hybrid DFT (HSE06) run on AgReO4 (I41/a) finished: cell volume = 358.1 Å³, number of atoms in the cell = 24
PET-OMat-S (machine-learned potential) run on Ga6Al2P7As (P3m1, No. 156) finished: cell volume = 339.6 Å³, number of formula units Z = 1
DFT-PBEsol run on B2 RuAl (Pm-3m) finished: cell volume = 26.46 Å³, number of atoms in the cell = 2, volume per atom = 13.23 Å³
DFT (r2SCAN) run on CuZn3O(PO4)2 (C2/m, No. 12) finished: cell volume = 663.0 Å³, number of formula units Z = 4
PET-MAD-S 1.6 (machine-learned potential) run on Li2AgAl (F-43m) finished: cell volume (16 atoms) = 247.2 Å³, volume per atom = 15.45 Å³
DFT (LDA) run on PuAl3 (Pm-3m) finished: cell volume = 72.47 Å³, number of atoms in the cell = 4
DFT-PBEsol run on Ti2Nb3N5 (C2/m) finished: cell volume (20 atoms) = 200.5 Å³
SCAN run on Na2ZnSn2S6 (sodium zinc tin sulfide) (Fdd2, No. 43) finished: cell volume = 2255 Å³, number of atoms in the cell = 88
DFT-PBE run on CoPt5Ge (cobalt platinum germanide) (P4/mmm, No. 123) finished: cell volume (Z = 1) = 110.5 Å³, volume per atom = 15.79 Å³
vdW-DF-cx run on KNa4Cl5 (potassium sodium chloride) (Immm, No. 71) finished: cell volume (20 atoms) = 493.2 Å³
r2SCAN+rVV10 run on MnC6I2 (P-3m1, No. 164) finished: cell volume (9 atoms) = 162.2 Å³
DFT-PBEsol run on Cs4OBr2 (I4/mmm) finished: cell volume (14 atoms) = 585.5 Å³, volume per atom = 41.82 Å³